| Compound | Space group | Case | Theory | Remark | Result | observed |
|---|---|---|---|---|---|---|
| Ir1 Li4 O6 Ru1 | C2 | - | r²SCAN + SOC | - | magnetocrystalline anisotropy constant 0.40 MJ/m³; magnetic anisotropy energy (MAE) 0.27 meV per magnetic atom | - |
| amorphous Ge₃₇In₅Te₅₈ | - | - | r²SCAN with HSE06's shift | a learned potential made the glass | RI at 1550 nm 4.543 | - |
| Ba3 Ge1 Se4 | P4/mmm | on the lattice of Ba3GeS4 | hybrid DFT (HSE06) | - | calculated minimum direct band gap 1.659 eV; 50th-percentile optical transition energy 4.568 eV | - |
| Bi2 Cs5 Hg1 | C2/c | - | r²SCAN+rVV10 | - | calculated bandgap energy 0.25 eV | - |
| In1 La1 Se2 | P2₁ | - | PET-MAD-S 1.6 (machine-learned potential) | - | lowest zone-centre optic mode frequency (negative when imaginary) 10.04 1/cm | - |
| As2 Bi3 O10 | P1̄ | - | DFT (r2SCAN) | - | shortest As–O distance 1.67 Å; shortest Bi–O distance 2.16 Å | - |
| As4 La2 Mn1 Rh3 | P4̄m2 | - | DFT (r2SCAN) | - | logarithmic volume derivative of the magnetic moment 0.53; bulk modulus 121 GPa | - |
| terbium oxide telluride(101) slab | I4/mmm | 7.4 Å film | DFT-PBEsol | - | vacuum work function 2.60 eV | - |
| Ca2 Cr1 O6 Zr1 | P2₁/c | - | r²SCAN+U | - | magnetic Curie temperature 33 K; MFA critical temperature T_c 48 K; Weiss temperature θ_W 48 K; bandwidth of spin-wave excitations 33 meV; spin-wave exchange stiffness D 45 meV Å²; magnetic exchange stiffness (A_ex) 0.31 pJ/m | - |
| Hg6 Na1 Zn1 | I4̄2m | - | r²SCAN+rVV10 | - | ΔE_f 0.00 eV/atom | - |
| Al3 La1 Ni1 | I4mm | - | SOGGA | - | bulk elastic modulus 94 GPa | - |
| Ca2 Fe2 Ge2 N1 | C2/m | - | DFT (r2SCAN) | - | magnetic moment per atom 0.00 μB/atom | - |
| strontium metatantalate | I4/mmm | - | DFT (r2SCAN) | - | ΔE_f -3.25 eV/atom | - |
| Ta2O5 | C2/m | +2.4% uniaxial strain along [100] | HSE06+BSE | - | exciton binding energy (lowest direct state) 0.733 eV; optical gap (lowest bright exciton) 4.043 eV; RI at 589 nm (incl. excitons) 2.078 | unstrained Ta2O5 (phase not stated): refractive index 2.27 (at 488 nm) |
| S3 Se3 Sn1 Ti2 | P3m1 | - | HSE06+D3(BJ) | doubtful: it includes the strain energy of another functional's geometry | ΔE_f -1.08 eV/atom | - |
| Al1 Nb1 V2 | Fm3̄m | - | DFT (r2SCAN) | - | C11 216 GPa; C12 108 GPa; C44 113 GPa | - |